DFT results

Mn1 O4 Sn1 [Cmmm] by r²SCAN+U (remark: the crystal is unstable) => energy cost of O2 loss 0.65 eV per molecule
amorphous SnO2-Ga2O3-SiO2 (22.9 mol% SiO2 and 14.3 mol% Ga2O3, balance SnO2) by r²SCAN+rVV10 (remark: a learned potential made the glass) => electronic dielectric constant 3.70, static dielectric constant 11.9
In2Ga4O9 [P-3c1] by r²SCAN+rVV10 => Debye sound velocity 3.95 km/s, highest acoustic velocity v_max over all propagation directions 7.42 km/s, slowest speed of sound in any crystal direction 3.03 km/s, acoustic impedance Z (polycrystal) 47.5 MRayl, minimum lattice thermal conductivity at 300 K (Cahill model) 1.29 W m⁻¹ K⁻¹
Ba1 Mg1 O8 S2 [R-3], (10-10) biaxial strain, ε = -1.2% by HSE06 => computed min. direct gap 8.299 eV
In2 La2 Zn15 [R-3m] by r2SCAN => ε1 at 633 nm -6.5, imaginary dielectric function ε2(633 nm) 43
dicobalt boride (Co2B) [I4/mcm], (211) surface plane, outermost layer B, subsurface Co by r2SCAN => work function 4.95 eV
magnesium wolframate (MgWO4) [Pbcn], absolute temperature 600 K by r2SCAN => phonon frequency at which cumulative κ_lat reaches 50% of the total 71 cm-1, phonon frequency at which cumulative κ_lat reaches 90% of the total 282 cm-1
Se5 Y6 [C2/m] by r²SCAN+rVV10 => optical absorption per unit volume of a small spherical particle in water between 400 and 700 nm 43 μm²/μm³, optical absorption per unit volume of a small spherical particle in water between 700 and 1350 nm 5.8 μm²/μm³
Ga1 N1 Ti1 [P4/mmm] by r2SCAN => ΔHf -1.07 eV atom⁻¹
Bi1 O5 Sr3 [P21/m] by r2SCAN => theoretical density 5.91 g cm⁻³, E_compound − E_competing phases 41 meV/atom, cohesive energy (E_coh) 4.84 eV atom⁻¹
Au1 Ge1 Mn4 N2 [P-6m2] by r2SCAN => N NQCC (absolute value) 0.204 MHz, max. NQR freq. (N) 0.184 MHz
Ba2 S4 Zr1 [I4/mmm] by MS2 => ΔHf -2.11 eV atom⁻¹
C4 Cu1 Ga1 N2 P2 [Cmm2] by PBEsol => average ε∞ 3.200, n_avg (long-wavelength limit, mean over directions) 1.789
MnTiSnO6 [P42nm] by r²SCAN+U => per-atom electron population of the occupied Sn(5p) states 0.8, centre of gravity of the occupied Sn 5p states with respect to the top of the valence band -4.51 eV, per-atom electron population of the occupied O(2p) states 5.0, centre of gravity of the occupied O 2p states with respect to the top of the valence band -2.92 eV
C20H14N2O8 [P-1], N vacancy defect (Vac_{N}), reservoirs: phases into which the host would decompose by r²SCAN+rVV10 with HSE06 band edges (remark: further charges may be stable) => formation energy in the 0 charge state with the Fermi level at the valence band maximum 1.92 eV, formation energy in the -1 charge state with the Fermi level at the valence band maximum 4.40 eV
Hf2ZrZn9 [R-3m] by r2SCAN => D(EF) with spin-orbit interaction 0.49 per eV per atom, cohesive energy per atom with spin-orbit coupling (SOC) 2.84 eV atom⁻¹
Ba1 Ga2 Rh3 [P6/mmm] by r2SCAN => Tc using a Morel–Anderson pseudopotential μ* of 0.10 0.30 K, Tc using a Morel–Anderson pseudopotential μ* of 0.16 0.00 K
CuAu-ordered Ga2AsP by r2SCAN => position of the strongest infrared absorption band 347 cm-1, integrated intensity of the strongest infrared absorption band 525 km/mol, sum of infrared (IR) band intensities 1040 km/mol, highest infrared-active longitudinal optical mode frequency 371 cm-1
InAl3Sb4 [P-43m], at 600 K by r²SCAN+rVV10 => percentage ratio of third-order to harmonic forces under classical thermal sampling 24, Γ_4ph as a percentage of Γ_total for heat-carrying phonons 26, wave-like tunneling share of κL in percent 1
Ge3 La2 Ni4 Sn1 [P-4m2] by r2SCAN (remark: metallic, and in good metals electrons carry most of the heat) => P-wave velocity VP 4.75 km/s, speed of sound (transverse waves) 2.43 km/s, Debye sound velocity vD 2.72 km/s, Debye temp. 310 K, minimum lattice thermal conductivity 0.78 W m⁻¹ K⁻¹
Bi2 Np1 Rb3 Se6 [C2/m] by r²SCAN+rVV10 => per-atom electron population of the occupied Rb(4p) states 6.0, centre of gravity of the occupied Rb 4p states with respect to the top of the valence band -11.55 eV, per-atom electron population of the occupied Bi(6s) states 2.0, centre of gravity of the occupied Bi 6s states with respect to the top of the valence band -10.74 eV, per-atom electron population of the occupied Bi(6p) states 2.2, per-atom electron population of the occupied Np(6d) states 1.9
C2H8Cl6CuNZr [P21/c] by r²SCAN+rVV10 => mean N Bader volume 10.4 Å³, mean H Bader volume 5.5 Å³, mean Cu Bader volume 13.5 Å³, mean Zr Bader volume 11.7 Å³, mean C Bader volume 9.8 Å³, mean Cl Bader volume 29.9 Å³
SrFe(SeO4)2 [P-1] by r²SCAN+U => Vzz at the Se nucleus -1.19 ×10²¹ V/m², selenium electric field gradient (EFG) asymmetry parameter 0.68
Rb4MgF6 [R-3c] by r2SCAN (remark: without LO-TO splitting) => top zone-centre optical mode 401 cm-1
Li1 N1 Pa1 S1 [R-3m] by r²SCAN shifted to the HSE06 gap => static refractive index n(0) 3.81, ε_inf 14.5, index of refraction at 589 nm 2.22, long-wavelength birefringence 0.696, Δn(589 nm) 0.040, photon energy at which the direct absorption coefficient reaches 1 μm⁻¹ 0.72 eV
Cs1 I3 Ni1 [P63/mmc] by PBEsol (remark: not the ground state) => magnetic moment 0.40 μ_B/atom
Cs1 Ge1 Lu1 Se3 [P21/m] by r²SCAN+rVV10 shifted to the HSE06 gap => refractive index (589 nm, 17° from c) 2.53, n(589 nm) at 40° from the a axis 2.65, index of refraction for b-polarized light (589 nm) 3.92
Ba2 Cu1 In1 O3 S1 [P4/nmm], +1.5% shear, axes [110] and [001] by MN15 (remark: doubtful: the cells may differ in a second way, such as a distortion that only some of them made, so their differences needn't come from the stated change) => computed min. direct gap 3.376 eV
CaPdNiAl5 [Imm2], neutral Ca vacancy, 32-atom cell, from the pure elements by HSE06 (remark: doubtful: it includes the strain energy of another functional's geometry) => defect formation energy 3.59 eV
Mg1 Te4 Y2 [R-3m] by rev-vdW-DF2 => stiffness matrix element C33 46.05 GPa, stiffness matrix element C44 13.07 GPa, isotropic Poisson ratio (VRH) 0.247, harmonic average of the effective mass of holes over crystal directions 0.615 m₀
C2 Ta1 Zr2 [C2/c] by PET-OMat-S (machine-learned potential) => arithmetic mean of the Voigt and Reuss shear moduli 115.5 GPa, VRH Young's modulus 283.1 GPa, isotropic Poisson ratio (VRH) 0.225, polycrystalline longitudinal elastic wave velocity vl 6.122 km/s, isotropic aggregate VS 3.647 km/s, Debye temperature ΘD from the average sound velocity 489.4 K
Mg1 Rb2 Sb2 Tl1 [Ibam] by r²SCAN+rVV10 => reflectivity (450 nm) 37 %, reflectivity (550 nm) 37 %, reflectivity (633 nm) 31 %, reflectivity (650 nm) 30 %